Simulation summary

We ran PBEsol on NaCl-type ScBi and found that its unit cell volume (Z = 4) is 211.1 Å³.

We ran r²SCAN+rVV10 on CoNbTe2 (space group P21/c, No. 14) and found that its cell volume is 364.2 Å³ and its number of atoms in the cell is 16.

We ran rVV10 on C10H6Cl2N2O4 (space group P-1, No. 2) and found that its cell volume V is 276.7 Å³ and its number of atoms in the cell is 24.

We ran MACE-MPA-0 (machine-learned potential) on Ga4AsP3 (space group P-43m, No. 215) and found that its unit cell volume is 172.3 Å³ and its number of formula units Z is 1.

When Ca2Rh2Cu (space group Immm, No. 71) is calculated with r2SCAN, the unit-cell volume (10 atoms) is 198.1 Å³.

When GeTi3C3Sn (space group Pmmm, No. 47) is calculated with PBEsol, the unit cell volume (Z = 1) is 100.0 Å³ and the volume per atom is 12.50 Å³.

When Sc3Co4As4 (space group Immm, No. 71) is calculated with r2SCAN, the cell volume V is 321.9 Å³ and the number of formula units Z is 2.

When Sr2ZnNi2(PO4)4 (space group P1, No. 1) is calculated with r²SCAN+U, the unit-cell volume is 302.0 Å³ and the number of atoms in the cell is 25.

We ran vdW-DF-cx on CrSe (space group P63/mmc, No. 194) and found that its volume of the conventional unit cell is 74.22 Å³, its number of atoms in the cell is 4 and its volume per atom is 18.55 Å³.

We ran HSE03 on K5LiAs2 (space group R-3m, No. 166) and found that its unit cell volume (hexagonal axes) is 789.5 Å³ and its number of formula units Z is 3.

We ran MACE-MPA-0 (machine-learned potential) on Cu3AgGe2S4Te2 (space group P1, No. 1) and found that its volume of the unit cell is 270.9 Å³ and its number of atoms in the cell is 12.

When GeAsF5 (space group P1, No. 1) is calculated with vdW-DF3-opt2, the unit cell volume (14 atoms) is 224.0 Å³.